We ran PBEsol on Cr5Cu [Cmmm] and found that its lowest optical phonon at the zone centre (negative if imaginary) is 102.4 cm⁻¹.

When tetragonal ZrGaCd₂ [I4/mmm] is calculated with r2SCAN, the lowest optical phonon at the zone centre (negative if imaginary) is 67.88 cm⁻¹.

We ran PBEsol on tetragonal ordered Ba₀.₅Ca₀.₅AgTeF [P4mm] and found that its lowest optical phonon at the zone centre (negative if imaginary) is 51.62 cm⁻¹, its mean electronic relative permittivity is 6.891 and its long-wavelength refractive index (mean over directions) is 2.625.

When V4NiPd [Cmmm] (+1.5% biaxial strain in the (001) plane) is calculated with r2SCAN, the lowest optical phonon at the zone centre (negative if imaginary) is 84.16 cm⁻¹.

When monoclinic Rb₂Li₂PtO₄ [C2/m] (fixed K₂Li₂PtO₄ cell) is calculated with PBEsol, the lowest optical phonon at the zone centre (negative if imaginary) is 78.27 cm⁻¹, the mean electronic relative permittivity is 4.727 and the long-wavelength refractive index (mean over directions) is 2.174.

We ran PBEsol on Nb3AlC [Pm-3m] and found that its lowest optical phonon at the zone centre (negative if imaginary) is 168.7 cm⁻¹.

We ran r2SCAN on monoclinic AlGa₃N₃P [Cm] and found that its lowest optical phonon at the zone centre (negative if imaginary) is 110.5 cm⁻¹.

We ran PBEsol on orthorhombic Ti₅Pd [Cmmm] (uniaxial ε_[100] = +3%, ε⊥ = 0) and found that its lowest optical phonon at the zone centre (negative if imaginary) is 49.59 cm⁻¹.

We ran PET-OMAD-S (machine-learned potential) on rhombohedral Ga₃Al₂N₃Sb₂ [R3m] and found that its lowest optical phonon at the zone centre (negative if imaginary) is -27.15 cm⁻¹.

When rock-salt YN [Fm-3m] (+1% biaxial strain in the (001) plane) is calculated with HISS, the lowest optical phonon at the zone centre (negative if imaginary) is 211.0 cm⁻¹.

We ran PET-OMAD-S (machine-learned potential) on monoclinic MoAu [P2₁/m] and found that its lowest optical phonon at the zone centre (negative if imaginary) is 72.34 cm⁻¹.

When tetragonal Rb₂NaAuO [P4/mmm] is calculated with PBEsol+D3, the lowest optical phonon at the zone centre (negative if imaginary) is 33.95 cm⁻¹.